{"compound": "Bi2Al4O9", "space_group": "Pbam, orthorhombic", "method": "HSE06 hybrid DFT", "conventional cell volume [Å³]": 358.2, "number of formula units Z": 2, "volume per atom [Å³]": 11.94}